Computed values

compound  space group  theory  remark  result
Ba3HfO9Pb2  P4/mmm  r²SCAN  -  volume of the unit cell (Z = 1) 230.2 Å³
O6PbPtSb  P312  MACE-MPA-0 (machine-learned potential)  -  volume of the conventional unit cell (9 atoms) 132.9 Å³
InSn3  I4/mmm  GGA-PBEsol  -  volume of the conventional unit cell (Z = 2) 209.9 Å³
Y2CrFe3Co2C2  Fmmm  HSE  doubtful: the cell isn't fully relaxed  cell volume 548.2 Å³; number of formula units Z 4
AlInNi2Pt2Ti2  P-4m2  MACE-MPA-0 (machine-learned potential)  -  conventional cell volume 119.4 Å³; number of formula units Z 1; volume per atom 14.92 Å³
CuFe4Hf  F-43m  r²SCAN  -  unit cell volume 321.6 Å³; number of formula units Z 4; volume per atom 13.40 Å³
BLaNRh  P4/nmm  TM  -  unit-cell volume (Z = 2) 111.3 Å³
CMgO5Si  P1  r2SCAN+rVV10  -  unit cell volume (Z = 10) 872.8 Å³; volume per atom 10.91 Å³